{"formula": "Pd(001) on IrO2(101) (rutile structure)", "xc": "r²SCAN+rVV10", "work of separation [J/m²]": 2.52, "work of adhesion (at most twice the metal's surface energy) [J/m²]": 2.52, "contact angle [degrees]": 78, "spacing [Å]": 1.69}
{"formula": "monoclinic Sr2GdWO6", "sg": "C2/m", "xc": "r²SCAN+U", "mean Bader basin volume (Sr) [Å³]": 16.9, "mean Bader basin volume (Gd) [Å³]": 14.1, "mean Bader basin volume (W) [Å³]": 9.6, "mean Bader basin volume (O) [Å³]": 14.2}
{"formula": "trigonal ordered Cs0.5K0.5TlTe", "sg": "P-3m1", "xc": "r²SCAN+SOC", "valence spin splitting [meV]": 0.00, "valence spin splitting coefficient α [eV Å]": 0.00, "conduction spin splitting [meV]": 0.00, "conduction spin splitting coefficient α [eV Å]": 0.00}
{"formula": "tetragonal Sn5AsSe4", "sg": "I4/m", "xc": "r²SCAN+rVV10", "states at Fermi level with spin-orbit coupling [per eV per atom]": 0.30}
{"formula": "tetragonal Ca2LaSnO", "sg": "P4/mmm", "xc": "r²SCAN", "quadrupole coupling size (La) [MHz]": 46.3, "highest NQR line (La) [MHz]": 9.92, "field gradient Vzz (Sn) [×10²¹ V/m²]": 6.68, "field gradient's asymmetry (Sn)": 0.00, "field gradient Vzz (O) [×10²¹ V/m²]": -1.97, "field gradient's asymmetry (O)": 0.00}
{"formula": "monoclinic Rb2AuH3", "sg": "C2/c", "xc": "r²SCAN", "energy of formation [eV/atom]": -0.25}
{"formula": "CrRh4", "sg": "I4/m", "xc": "r²SCAN", "magnetisation [T]": 0.30, "spin polarisation at Fermi level [%]": 32}
{"formula": "orthorhombic Co3C (tricobalt carbide)", "sg": "Pnma", "xc": "r²SCAN", "resistivity times mean free path along worst axis [×10⁻¹⁶ Ω m²]": 14.1, "spin polarisation of current [%]": 54}
{"formula": "Ti2Pd3 deposited on GaAs(110)", "xc": "r²SCAN", "interface energy [J/m²]": 0.35}
{"formula": "rhombohedral Ti3W(PO4)6", "sg": "R3", "case": "300 K", "xc": "r²SCAN", "lattice thermal conductivity (c) [W/(m K)]": 1.3}
{"formula": "tetragonal LaRhSbO", "sg": "P4/nmm", "xc": "r²SCAN", "bulk modulus [GPa]": 87}
{"formula": "Na3Ta8N12", "sg": "C2/m", "case": "(101) surface", "xc": "r²SCAN", "surface energy [J/m2]": 1.19}
{"formula": "24R-SiC", "sg": "R3m", "case": "C on Si's site, site 3a at 0 0 0.29, in the growth that favours it most", "xc": "r²SCAN with HSE06 band edges", "formation energy with Fermi level at valence band top (charge 0) [eV]": 3.40}
{"formula": "MgPtIn", "sg": "F-43m", "xc": "r²SCAN", "lowest optical phonon at the zone centre (negative if imaginary) [cm⁻¹]": 140.4, "electron-phonon coupling constant λ": 0.329, "electrons' mean free path at 300 K [nm]": 16.83}
{"formula": "monoclinic Ba5Bi2O10", "sg": "Cc", "xc": "HSE", "calculated band gap [eV]": 2.79}
{"formula": "MnTaO4", "sg": "P-1", "xc": "r²SCAN", "net moment [μB/atom]": 0.00}
{"formula": "rhombohedral Sr4NiO6", "sg": "R-3c", "case": "600 K", "xc": "r²SCAN+U", "median free path (heat carriers) [nm]": 12, "median speed (heat carriers) [km/s]": 2.9, "median lifetime (heat carriers) [ps]": 3.6}
{"formula": "tetragonal LaY2In9", "sg": "P4/mmm", "xc": "r²SCAN", "mean interband ε2 from 800 to 2500 nm": 38}
{"formula": "orthorhombic Ba3AlP3", "sg": "Pnma", "xc": "r²SCAN+rVV10", "energy above hull [meV/atom]": 39, "cohesive energy [eV/atom]": 4.22, "density [g/cm³]": 4.24}
{"formula": "tetragonal Nb4N5", "sg": "I4/m", "case": "P at infinite dilution", "xc": "r²SCAN", "remark": "it replaces Nb; with a chemical potential of -2.73 eV for the replaced atom", "heat of solution from its element [eV]": 2.05}
{"formula": "SrZrSi2O7", "sg": "C2", "xc": "r²SCAN", "energy above hull [meV/atom]": 30, "cohesive energy [eV/atom]": 6.66, "density [g/cm³]": 4.06}
{"formula": "monoclinic Cs2KNpO4", "sg": "P2/m", "xc": "r²SCAN shifted to the HSE06 gap", "refractive index at 589 nm (at 51° from a)": 1.83, "refractive index at 589 nm (at 30° from c)": 1.95, "refractive index at 589 nm (along b)": 2.04}
{"formula": "tetragonal SrPdCuGe2", "sg": "I-4m2", "case": "pressurized to 4 GPa", "xc": "r²SCAN", "lowest optical phonon at the zone centre (negative if imaginary) [cm⁻¹]": 51.62}
{"formula": "rhombohedral Cu6In", "sg": "R-3m", "xc": "r²SCAN", "volume [Å³/atom]": 13.3}
{"formula": "rhombohedral SnZrO3", "sg": "R-3", "case": "freestanding sheet, 1-layer", "xc": "rVV10", "energy of formation [eV/atom]": -2.60}
{"formula": "Mo2NCl8", "sg": "P2/c", "xc": "r²SCAN+U+rVV10", "elastic constant (C11) [GPa]": 23.1, "elastic constant (C12) [GPa]": 5.7, "elastic constant (C13) [GPa]": 7.3, "elastic constant (C22) [GPa]": 21.5, "elastic constant (C23) [GPa]": 3.2, "elastic constant (C33) [GPa]": 28.7}
{"formula": "Ni5Al3", "sg": "Cmmm", "case": "at 600 K", "xc": "r²SCAN", "remark": "metallic, and in good metals electrons carry most of the heat; by r2SCAN, their part is 59 W/(m K) at 300 K; the lattice part leaves out scattering by electrons, so may be too high", "lattice thermal conductivity (a) [W/(m K)]": 6.2, "lattice thermal conductivity (b) [W/(m K)]": 6.3, "lattice thermal conductivity (c) [W/(m K)]": 5.3}
{"formula": "CaC2-type yttrium dicarbide", "case": "uniaxial strain ∥ [110]: +2%, transverse dimensions constant", "xc": "HISS", "lowest optical phonon at the zone centre (negative if imaginary) [cm⁻¹]": 301.9}
{"formula": "Co2B", "sg": "I4/mcm", "case": "(100) surface, 4.9 Å film", "xc": "HSE", "calculated band gap [eV]": 0.00, "measured": "bulk Co2B (I4/mcm): band gap 0 eV (a metal, no gap)"}
{"formula": "monoclinic ordered Mg0.4Cd0.6Se0.4Te0.6", "sg": "Cm", "case": "(010) surface plane, film 8.9 angstroms in thickness", "xc": "HSE", "surface ionization energy [eV]": 6.14}
{"formula": "SnTeI6", "sg": "C2/m", "xc": "r²SCAN+rVV10", "states at the Fermi level per eV per atom of its element (Sn 5s)": 0.052, "states at the Fermi level per eV per atom of its element (Sn 5p)": 0.012, "states at the Fermi level per eV per atom of its element (Te 5s)": 0.003, "states at the Fermi level per eV per atom of its element (Te 5p)": 0.060, "states at the Fermi level per eV per atom of its element (I 5p)": 0.032}
{"formula": "tetragonal CrFe8", "sg": "I4/mmm", "xc": "r²SCAN", "remark": "metallic, and in good metals electrons carry most of the heat", "bulk over shear modulus": 1.94, "longitudinal sound speed [km/s]": 5.92, "transverse sound speed [km/s]": 3.27, "mean sound speed [km/s]": 3.65, "Debye temperature [K]": 478, "minimum lattice thermal conductivity [W/(m K)]": 1.3}